Calculated properties

formula  symmetry  functional  result
Ga2SeS  P3m1  PET-OMAD-S+D3(BJ) (machine-learned potential)  cell volume 171.7 Å³; number of formula units Z 2
HfFeRhTl  F-43m  AM05  unit cell volume (Z = 4) 254.9 Å³; volume per atom 15.93 Å³